Calculated properties

## Gd3Co2Zn (P4/mmm), on the lattice of Lu3Co2Zn
PBEsol+DMFT results
electronic specific heat coefficient: 13.776 mJ/(mol K²)

## MnGa2Al6 (P-62c)
PBEsol+DMFT results
electronic specific heat coefficient: 7.164 mJ/(mol K²)

## HfZr3Mo2Si4 (Amm2), -2% biaxial strain in the (001) plane
PBEsol+DMFT results
electronic specific heat coefficient: 7.83 mJ/(mol K²)

## NiBiTe (P3m1)
PBEsol+DMFT results
electronic specific heat coefficient: 3.117 mJ/(mol K²)

## HfPt2Ni (I4/mmm)
PBEsol+DMFT results
electronic specific heat coefficient: 6.232 mJ/(mol K²)

## Pt2NiGa (P4/mmm), +6.75% shear strain between [001] and [100]
PBEsol+DMFT results
electronic specific heat coefficient: 16.668 mJ/(mol K²)

## HfZrTiN2 (R3m)
PBEsol+DMFT results
electronic specific heat coefficient: 4.600 mJ/(mol K²)

## CoPdAu2Sn4 (C2/m), -0.8% biaxial strain in the (100) plane
PBEsol+DMFT results
electronic specific heat coefficient: 12.032 mJ/(mol K²)

## TiV2C2, (11-20)-oriented slab, about 7 Å thick (on the ordered crystal's own axes)
PBEsol+DMFT results
electronic specific heat coefficient: 10.550 mJ/(mol K²)

## NiTaP2 (P63/mmc)
PBEsol+DMFT results
electronic specific heat coefficient: 4.028 mJ/(mol K²)

## NiAu4 (I4/mmm)
PBEsol+DMFT results
electronic specific heat coefficient: 9.035 mJ/(mol K²)

## V3Re2WP6 (P-31m)
PBEsol+DMFT results
electronic specific heat coefficient: 15.54 mJ/(mol K²)